Simulation summary

LiInS2 (P-4m2) was studied in PET-MAD-S 1.6+D3(BJ) (machine-learned potential), where its compression modulus equals 45 GPa. ErCr2Si2 (I4/mmm) was studied in r2SCAN, where its electronic DOS at the Fermi energy equals 0.42 per eV per atom.